Computed values

Compound  Space group  Theory  Result  expt.
Tl3TiBr7  Cm  r2SCAN+rVV10  ΔE_hull 75 meV atom⁻¹; E_coh 3.12 eV atom⁻¹; crystallographic density Dx 5.46 g cm⁻³; energy of formation including the spin-orbit interaction -1.045 eV atom⁻¹  -
Ba2ScPuO6  Fm-3m  r2SCAN+U  ΔE_hull 0.0 meV atom⁻¹; crystallographic density Dx 7.20 g cm⁻³  -
LuBi3O4Cl4  Amm2  r2SCAN+rVV10  ΔE_hull 7 meV atom⁻¹; E_coh 4.39 eV atom⁻¹; crystallographic density Dx 7.67 g cm⁻³; energy of formation including the spin-orbit interaction -1.867 eV atom⁻¹  -
BaMn2(P2O7)2  P-1  r2SCAN+U  ΔE_hull 0.0 meV atom⁻¹; crystallographic density Dx 3.50 g cm⁻³  -
LiLaSe2  R-3m, No. 166  r2SCAN+rVV10  ΔE_hull 42 meV atom⁻¹; E_coh 4.78 eV atom⁻¹; crystallographic density Dx 4.91 g cm⁻³  -
MgCdPtO4  Imma, No. 74  r²SCAN  ΔE_hull 0.0 meV atom⁻¹; E_coh 4.37 eV atom⁻¹; crystallographic density Dx 7.72 g cm⁻³; energy of formation including the spin-orbit interaction -1.547 eV atom⁻¹  -
Ba3TeO6  Fm-3m, No. 225  r²SCAN  ΔE_hull 56 meV atom⁻¹; E_coh 4.98 eV atom⁻¹; crystallographic density Dx 6.12 g cm⁻³; energy of formation including the spin-orbit interaction -2.434 eV atom⁻¹  -
Rb2InBr3  C2/c  r2SCAN+rVV10  ΔE_hull 32 meV atom⁻¹; E_coh 3.00 eV atom⁻¹; crystallographic density Dx 3.82 g cm⁻³  -
SrAg2ZnF6  P21/c, No. 14  r²SCAN  ΔE_hull 60 meV atom⁻¹; E_coh 3.89 eV atom⁻¹; crystallographic density Dx 5.50 g cm⁻³  -
C16H11N3  P-1, No. 2  r2SCAN+rVV10  ΔE_hull 217 meV atom⁻¹; E_coh 5.40 eV atom⁻¹; crystallographic density Dx 1.44 g cm⁻³  -
CaS2  I4/mcm, No. 140  r²SCAN  ΔE_hull 66 meV atom⁻¹; E_coh 4.24 eV atom⁻¹; crystallographic density Dx 2.75 g cm⁻³  -
IrSe2Br12  C2/m, No. 12  r2SCAN+rVV10  ΔE_hull 12 meV atom⁻¹; E_coh 2.25 eV atom⁻¹; crystallographic density Dx 4.79 g cm⁻³; energy of formation including the spin-orbit interaction -0.202 eV atom⁻¹  -
LaPtF7  P21/c, No. 14  r²SCAN  ΔE_hull 0.0 meV atom⁻¹; E_coh 4.61 eV atom⁻¹; crystallographic density Dx 5.46 g cm⁻³; energy of formation including the spin-orbit interaction -2.877 eV atom⁻¹  -
Sr2Ca2Mn3TiO12  Pm, No. 6  r2SCAN+U  ΔE_hull 34 meV atom⁻¹; crystallographic density Dx 5.03 g cm⁻³  -
ScPO4  Cmcm, No. 63  r²SCAN  ΔE_hull 61 meV atom⁻¹; E_coh 6.23 eV atom⁻¹; crystallographic density Dx 3.29 g cm⁻³  ScPO4 (pretulite, I41/amd): density = 3.71 g/cm³ (calculated from X-ray cell)
Li2MgPuS4  P2/m, No. 10  r²SCAN  ΔE_hull 12 meV atom⁻¹; E_coh 4.15 eV atom⁻¹; crystallographic density Dx 4.44 g cm⁻³; energy of formation including the spin-orbit interaction -1.675 eV atom⁻¹  -